{"formula": "monoclinic S2 Se4 Sn2 Zr1", "sg": "C2/m, no. 12", "case": "under an applied pressure of 0.5 GPa", "xc": "r²SCAN+D3(BJ)", "cell volume per atom [Å³/atom]": 24.8}
{"formula": "orthorhombic Bi3 C2 Sc7", "sg": "Cmmm, no. 65", "xc": "r²SCAN", "cell volume per atom [Å³/atom]": 20.3}